Task: estimate the r²SCAN result for La4In3Si (Pmm2).
Answer: 44 component of the elastic stiffness tensor in Voigt notation 23.6 GPa, 55 component of the elastic stiffness tensor in Voigt notation 20.2 GPa and 66 component of the elastic stiffness tensor in Voigt notation 53.0 GPa

Q: What does r²SCAN give for CsK2C2O6 (C2/m, monoclinic)?
A: The Cs 5p PDOS per atom integrated over occupied states is 6.0, the mean energy of the filled cesium 5p states measured from the Fermi level is -7.05 eV, the K 3p PDOS per atom integrated over occupied states is 6.0, the mean energy of the filled potassium 3p states measured from the Fermi level is -12.14 eV, the C 2p PDOS per atom integrated over occupied states is 1.4 and the mean energy of the filled carbon 2p states measured from the Fermi level is -5.91 eV.

Task: estimate the HSE result for Cs2YMn3Cl12 (R-3m).
Answer: calculated E_gap 0.00 eV

Task: estimate the r²SCAN result for the Ru2Sm2Ce (2 0 -1) surface (C2/c, monoclinic).
Answer: work function 3.08 eV